Ta4FeSi3 [No. 140] was studied in r2SCAN, where its energy above the hull (EAH) equals 55 meV/atom, its E_coh equals 6.86 eV per atom, its total density of states (TDOS) at EF equals 0.35 per eV per atom, its band value of the electronic specific heat coefficient equals 6.64 mJ/(mol K²), its crystallographic density Dx equals 12.01 g/cm³ and its E_form (SOC) equals -0.558 eV per atom. TiNbN [No. 156] was studied in r2SCAN, where its energy above the hull (EAH) equals 70 meV/atom, its E_coh equals 6.54 eV per atom, its total density of states (TDOS) at EF equals 0.27 per eV per atom, its band value of the electronic specific heat coefficient equals 1.92 mJ/(mol K²) and its crystallographic density Dx equals 6.61 g/cm³.